At the r²SCAN level, Sr2NiIr3Sb4 [No. 115] shows an absorption of a small sphere in water (400 to 700 nm) of 27 μm²/μm³ and an absorption of a small sphere in water (700 to 1350 nm) of 7.0 μm²/μm³.
According to HSE06 + SOC, conduction electrons in TeSe3O [No. 1] has a highest power factor over relaxation time (300 K) of 9.2 ×10¹⁰ W/(m K² s), a highest power factor over relaxation time (600 K) of 19 ×10¹⁰ W/(m K² s) and a highest power factor over relaxation time (900 K) of 23 ×10¹⁰ W/(m K² s).
At the r²SCAN level, Na2Sc2Sb2O [No. 139] shows a states at the Fermi level of 0.046 per eV per atom.
At the HSE level, Ba2Sr2SiGe [No. 115] shows a formation energy of -0.45 eV per atom.
At the r²SCAN+rVV10 level, RbMgBr3 [No. 194] shows an energy above hull of 0.0 meV/atom, a cohesive energy of 3.27 eV/atom and a density of 3.82 g/cm³.
According to r²SCAN+rVV10, SrGeTeO6 (0001) [P312] with a Pt (111) [Fm-3m] overlayer has a shortest distance across of 3.16 Å and an interface dipole of 1.35 eV.
At the rMS-RPBEl level, Sn2S3Te [No. 156] shows a density of states within about 0.2 eV of the Fermi level of 0.243 states/eV per atom.
According to r²SCAN+rVV10, LiHI [No. 12] has a mean electron effective mass of 0.55 electron masses.
At the r²SCAN+U+rVV10 level, TlWOCl4 [C2/m] shows an energy above hull of 0.0 meV/atom and a density of 5.56 g/cm³.
According to r²SCAN, Au2TiIn [Fm-3m] has a shear modulus of 28.5 GPa, a Young's modulus of 79.9 GPa, a Poisson ratio of 0.40, a density of 12.8 g/cm³, a hydrostatic bulk modulus of 133 GPa and a universal anisotropy index of 7.4.
According to r²SCAN+rVV10, P-3m1 MgBr2(0001) on F-43m GaAs(111)A, fit 2 has a work of separation of 0.254 J/m², a shortest distance across of 3.30 Å and an interface dipole of -0.491 eV.
At the r²SCAN level, InGaSiF6 [No. 156] shows a switching barrier upper bound of 578 meV/atom, a polar well depth upper bound of 41.1 meV/atom, an ideal switching field upper bound of 138 MV/cm and a non-polar reference's energy above the crystal of 578 meV/atom.
According to r²SCAN with HSE06 band edges, interstitial O in MgNb2O6 [Pbcn] has a transition level above valence band (+1/0) of 1.52 eV, a transition level below conduction band (+1/0) of 3.68 eV, a transition level above valence band (0/-2) of 2.92 eV and a transition level below conduction band (0/-2) of 2.28 eV.
At the HSE level, α-cesium lead chloride (remark: without LO-TO splitting) shows a highest zone-center phonon frequency of 104 cm⁻¹.
According to r²SCAN, Ca3La2 [No. 166] has a log moment slope with log volume of 0.96 and a hydrostatic bulk modulus of 20.0 GPa.
At the r²SCAN level, LaCuGe2 [R-3m] shows a density of 7.117 g/cm³, a mean distance to the nearest neighbour of 2.661 Å, a lattice constant a of 4.145 Å, a lattice constant c of 16.36 Å and a mean distance from the Cu site to its 6 nearest neighbours of 2.524 Å.
At the diffusion Monte Carlo on cohesion (with LDA's fixed nodes, against r²SCAN) level, K3SiTe3 [No. 12] shows a correction by diffusion Monte Carlo to the cohesive energy of 0.11 eV per atom.
At the HSE level, NaSr2Ca2B3N6 [Fmmm] shows a calculated smallest direct gap of 3.991 eV and a hole mass (harmonic mean over directions) of 0.762 m_e.
At the r²SCAN level, TiFe4Si2 [No. 136] shows a reflectance (450 nm) of 55 %, a reflectance (550 nm) of 58 %, a reflectance (633 nm) of 59 % and a reflectance (650 nm) of 59 %.
At the r²SCAN+rVV10 level, Immm Na2PtO2(001) on F-43m AlP(110) shows a work of separation of 0.408 J/m², a shortest distance across of 3.07 Å and an interface dipole of -1.56 eV.
According to r²SCAN, Mo2Cr4Zn3C3 [No. 15] has a net magnetic moment of 0.00 μB per atom.
At the r²SCAN level, LaAl2Ge2 [No. 164] shows an electron phonon coupling lambda of 0.38, a three lowest branches share of lambda of 39 %, a superconducting temperature of 0.16 K, a superconducting temperature anisotropic of 0.20 K, a superconducting temperature by McMillan's formula of 0.19 K and a superconducting temperature by Allen and Dynes formula of 0.20 K.
According to r²SCAN, Ag2GaAl [No. 15] has a width of hyperbolic range of 0.00 eV and a mean interband ε2 from 800 to 2500 nm of 49.
According to PBEsol+DMFT, cobalt metastannate [No. 148] (-3% uniaxial strain parallel to [0001]) has a largest lasting moment of a d shell in the paramagnet of 2.884 μB and a largest instantaneous moment of a d shell of 2.906 μB.